First-principles data

* Co2PtNi3 in P3m1: MACE-MPA-0 (machine-learned potential) Voigt–Reuss–Hill shear modulus 96.30 GPa, aggregate Young's modulus Y (VRH) 249.9 GPa, elastic stiffness constant C11 370.2 GPa, elastic stiffness constant C12 147.5 GPa, elastic stiffness constant C13 116.3 GPa, elastic stiffness constant C33 353.3 GPa
* Cr2N4TiV in Pmmm: PET-OMat-S (machine-learned potential) Voigt–Reuss–Hill shear modulus 118.2 GPa, aggregate Young's modulus Y (VRH) 305.4 GPa, Hill-averaged Poisson ratio 0.292, longitudinal sound speed in the polycrystalline material 8.206 km/s, transverse wave speed cT in a polycrystalline solid 4.448 km/s, Debye characteristic temperature from elastic data 710.6 K